DFT results

r2SCAN meta-GGA run on Ir₃Ge₂ (No. 63) finished: convex hull distance ΔE_hull = 82 meV per atom, crystal binding energy relative to isolated atoms = 6.01 eV/atom, DOS at E_F = 0.30 per eV per atom, band-structure Sommerfeld coefficient γ_band = 3.55 mJ/(mol K²), mass density = 16.09 g cm⁻³, ΔE_f with SOC = -0.157 eV/atom
PET-OMAD-S (machine-learned potential) run on Sc₂SeS (No. 160) finished: entropy S at T = 298.15 K = 110.52 J/(mol K)
r2SCAN meta-GGA run on LaNi₂B₂C (No. 139) finished: Cv (T = 50 K) = 20.4 J/(mol K), Cv (T = 100 K) = 55.2 J/(mol K), Cv (T = 200 K) = 96.0 J/(mol K), Cv (T = 298 K) = 115.8 J/(mol K), Cv (T = 600 K) = 137.4 J/(mol K), Cv (T = 1000 K) = 144.6 J/(mol K)
r2SCAN meta-GGA run on Ni₂Cu₃Al (No. 65) finished: convex hull distance ΔE_hull = 61 meV per atom, crystal binding energy relative to isolated atoms = 4.29 eV/atom, DOS at E_F = 0.33 per eV per atom, band-structure Sommerfeld coefficient γ_band = 4.62 mJ/(mol K²), mass density = 8.18 g cm⁻³